Calculated properties

According to r²SCAN+SOC, free holes in Nb$_{2}$MoO$_{8}$ (space group P1, No. 1) has a thermopower at 600 K for a doping level of 1e+18 cm⁻³ of 743 μV/K, a thermopower at 600 K for a doping level of 1e+19 cm⁻³ of 545 μV/K, a thermopower at 600 K for a doping level of 1e+20 cm⁻³ of 348 μV/K and a thermopower at 600 K for a doping level of 1e+21 cm⁻³ of 159 μV/K.

According to r²SCAN+SOC, free holes in Suzuki-type Li$_{6}$MgBr$_{8}$ has a thermopower at 600 K for a doping level of 1e+18 cm⁻³ of 745 μV/K, a thermopower at 600 K for a doping level of 1e+19 cm⁻³ of 547 μV/K, a thermopower at 600 K for a doping level of 1e+20 cm⁻³ of 349 μV/K and a thermopower at 600 K for a doping level of 1e+21 cm⁻³ of 161 μV/K.

According to HSE06+SOC, free holes in Sb$_{2}$TeS$_{2}$ (space group R$\bar{3}$m, No. 166) has a thermopower at 600 K for a doping level of 1e+18 cm⁻³ of 712 μV/K, a thermopower at 600 K for a doping level of 1e+19 cm⁻³ of 514 μV/K, a thermopower at 600 K for a doping level of 1e+20 cm⁻³ of 320 μV/K and a thermopower at 600 K for a doping level of 1e+21 cm⁻³ of 146 μV/K.

At the HSE06+SOC level, free holes in BeSnN$_{2}$ (space group Pna2$_{1}$, No. 33) shows a thermopower at 600 K for a doping level of 1e+18 cm⁻³ of 638 μV/K, a thermopower at 600 K for a doping level of 1e+19 cm⁻³ of 442 μV/K, a thermopower at 600 K for a doping level of 1e+20 cm⁻³ of 258 μV/K and a thermopower at 600 K for a doping level of 1e+21 cm⁻³ of 126 μV/K.